Calculated properties

PBE+D3(BJ) run on ScSbSeTe₂ (space group #160) finished: cell volume (hexagonal axes) = 416.2 Å³, number of formula units Z = 3, volume per atom = 27.74 Å³